Simulation summary

double perovskite LiLa2IrO6 / r2SCAN meta-GGA / distance to the next valence band of its spin 0.00 eV
ZnUF6 [C2/m] / r2SCAN+U / distance to the next valence band of its spin 0.19 eV / distance to the valence top of the other spin 2.81 eV
InTcI6 [C2/m, no. 12] / r2SCAN+rVV10 / distance to the next valence band of its spin 0.69 eV
RbOsCl6 [R-3m, no. 166] / r2SCAN+rVV10 / distance to the next valence band of its spin 0.00 eV